| formula | symmetry | case | functional | result |
|---|---|---|---|---|
| Zr₆WRh₅ | Immm, orthorhombic | - | r2SCAN | interband ε2 (3 eV) 16; interband ε2 (5 eV) 14 |
| PbSn(AsO₄)₂ | C2/m, monoclinic | - | r2SCAN | energy above hull 9 meV/atom; cohesive energy 4.38 eV/atom; density 5.77 g/cm³; formation energy with spin-orbit coupling -1.469 eV/atom |
| C₁₅H₁₆N₂OS | P2₁, monoclinic | - | r2SCAN+rVV10 | electrons per atom (filled shells, N 2p) 3.5; band centre from the valence band top (filled shells, N 2p) -4.09 eV; electrons per atom (filled shells, S 3p) 4.0; band centre from the valence band top (filled shells, S 3p) -2.59 eV |
| Sr₃GaN₃ | P6₃/m, hexagonal | (0001) slab, Sr₃GaN₃ termination above Sr₃GaN₃, from the bulk band edges | r2SCAN | surface electron affinity 2.74 eV |